Simulation summary

With r²SCAN with HSE06 band edges, we obtain for a N vacancy (VN) in Hf2N2S (Immm) a zero phonon line (electron capture at charge +2) of 1.96 eV, a relaxation energy (electron capture at charge +2) of 0.55 eV, a mean phonon energy (electron capture at charge +2) of 44 meV and an emission peak if radiative (electron capture at charge +2) of 1.42 eV.
With r²SCAN+rVV10 with HSE06 band edges, we obtain for Sn on Na's site in K3Na2SnP3 (Cmce) (site 8d at 0.24 0 0) a zero phonon line (electron capture at charge +2) of 1.15 eV, a relaxation energy (electron capture at charge +2) of 0.42 eV, a mean phonon energy (electron capture at charge +2) of 24 meV, a lower bound on the Huang Rhys factor (electron capture at charge +2) of 17.8, a classical barrier to nonradiative capture (electron capture at charge +2) of 0.32 eV and an emission peak if radiative (electron capture at charge +2) of 0.73 eV.